Calculations on Sc4MgHf2 in R-3m with r²SCAN yield a net moment per formula unit of 0.00 μB. With revTPSS, we obtain for hexagonal GaPd2Ca in P6_3/mmc, hexagonal a total magnetic moment per formula unit of 0.00 μB. With r²SCAN, we obtain for cubic AlFe10B3 in Fm-3m, cubic a net magnetic moment of 23.43 μB per formula unit. With HSE06, we obtain for rhombohedral H6FeO3F3 in R3m, rhombohedral (remark: not the ground state) a magnetic moment of 5.00 μB/formula unit. Calculations on orthorhombic HgKCsCl4 in Ama2, orthorhombic with r²SCAN+rVV10 yield a magnetic moment per formula unit of 0.00 μB. With r²SCAN, we obtain for monoclinic Cr2Y2C3 in C2/m, monoclinic a net magnetic moment of 0.00 μB per formula unit. With r²SCAN+rVV10, we obtain for tetragonal Zn4Pt5Co in P4/mmm, tetragonal a total spin moment of 2.54 μB/formula unit. With r²SCAN, we obtain for cubic Zn6PtRu in Fm-3m, cubic a total magnetic moment of 0.00 μB per formula unit.